Calculated properties

crystal & space group & theory & remark & result \\
\hline
PuNbO$_5$ & C2/m & DFT (r2SCAN) & - & magnetic moment 0.00 μB/formula unit \\
BaPaIr$_2$ & Pmmn & DFT (r2SCAN) & - & total magnetic moment per formula unit 0.00 μB \\
Li$_3$Zn$_4$GaAl$_2$Si$_{10}$S$_{10}$ & C2/m & r2SCAN+rVV10 & - & total spin moment per formula unit 0.00 μB \\
Ru$_6$CoAg & Pm$\bar{3}$ & DFT (PBEsol) & doubtful; another spin order may be lower & magnetic moment 1.31 μB per formula unit \\
Fe$_4$Co$_3$Pd & P4/mmm & DFT-LDA & another spin order may be lower & net magnetic moment per f.u. 16.12 Bohr magnetons \\
lanthanum oxide hydroxide & P2$_1$/m & DFT (r2SCAN) & - & net moment 0.00 μB/formula unit \\
FeCo$_2$ & P4/mmm & DFT (r2SCAN) & - & net moment per formula unit 6.6 μB \\
Li$_2$Bi$_2$GaO$_5$(OH)$_5$ & P1 & r2SCAN+D4 & - & net magnetic moment 0.00 μB per formula unit \\
Ca$_3$Sb & Cmcm & DFT (r2SCAN) & - & net magnetic moment per f.u. 0.00 Bohr magnetons \\
Cs$_2$CrPu$_3$O$_{12}$ & R$\bar{3}$m & DFT (r2SCAN) & - & magnetic moment 8.00 μB/formula unit \\
RbHg$_2$TcBr$_8$ & P$\bar{1}$ & r2SCAN+rVV10 & - & total magnetic moment 0.00 μB per formula unit \\
GaCrSe$_3$ & P$\bar{3}$m1 & r2SCAN+rVV10 & the magnetic order is undecided & net magnetic moment per f.u. 3.0 Bohr magnetons \\
CaNi7Al16O32 & Cm & r2SCAN+U & the magnetic order is undecided & total magnetic moment 0.00 μB/formula unit \\
FrPuSbO$_6$ & Imma & r2SCAN+U & - & net magnetic moment per f.u. 0.00 Bohr magnetons \\
Rb2AgCl3 & Pnma & HSEsol & - & net magnetic moment 0.00 μB per formula unit \\
CoPdPt$_2$Ni$_4$ & Pmmm & DFT (PBEsol) & another spin order may be lower & net moment per formula unit 5.36 μB \\
SrPbZrRuO$_6$ & I$\bar{4}$ & DFT (PBEsol) & another spin order may be lower & magnetic moment 2.0 μB per formula unit \\
potassium bisulfide & P2$_1$/m & rev-vdW-DF2 & - & net moment per formula unit 0.00 μB \\
MgCoIrSn & F-43m & HLE17 & other calculations of this phase find no net moment & magnetic moment 1.06 μB/formula unit \\
TmCo2Ge2 & I4/mmm, #139 & DFT (r2SCAN) & 4f moments left out & total magnetic moment per formula unit 0.00 μB \\
Nb$_4$VSn$_2$Si & I4/mcm & DFT (PBEsol) & the magnetic order is undecided & net magnetic moment per f.u. 0.00 Bohr magnetons \\
GdNiIr4 & P63/mmc & DFT (r2SCAN) & - & net moment 6.80 μB/formula unit \\
Ni$_3$Ge$_2$ & P$\bar{6}$m2 & DFT (r2SCAN) & - & magnetic moment 0.00 μB per formula unit \\
Pd$_3$Se$_2$ & R32 & r2SCAN+rVV10 & - & total spin moment per formula unit 0.00 μB \\